Pt2Cu3Ag3 in Fmmm | MS0 | volume of the unit cell: 454.7 Å³ | number of formula units Z: 4
InGaSb2 in P3m1 | r2SCAN meta-GGA | unit-cell volume: 128.1 Å³ | number of formula units Z: 1
TaVSbTe6 in C2/c | r2SCAN+rVV10 | conventional cell volume (Z = 16): 4164 Å³
Ti₃TaSi₂ in Cmmm | SevenNet-l3i5 (machine-learned potential) | cell volume: 187.2 Å³ | number of atoms in the cell: 12
La2O2Te in I4/mmm | revPBE | unit-cell volume: 231.3 Å³ | number of atoms in the cell: 10 | volume per atom: 23.13 Å³
NaLi₃O₄ in Cm | PBEsol+D3 | unit cell volume: 162.2 Å³ | number of atoms in the cell: 16 | volume per atom: 10.14 Å³
Ca₃MgZr₄(AsO₄)₈ in I-42m | B3LYP | cell volume V (96 atoms): 1191 Å³
Cu2CdGaO4 in I-42m | r2SCAN meta-GGA | volume of the unit cell: 180.8 Å³ | number of atoms in the cell: 16
rhombohedral sulphur | r2SCAN+D3(BJ) | unit cell volume (hexagonal axes): 416.0 Å³ | number of atoms in the cell: 18
ThNi2Si2 in I4/mmm | DFT (PBEsol) | unit cell volume: 154.8 Å³ | number of atoms in the cell: 10
Rb₂CuBr₇ in I4/mmm | PET-MAD-S 1.6 (machine-learned potential) | cell volume: 682.8 Å³ | number of formula units Z: 2
lead(II) chloride in P4₂/mnm | DFT (PBEsol) | unit-cell volume: 195.7 Å³ | number of formula units Z: 2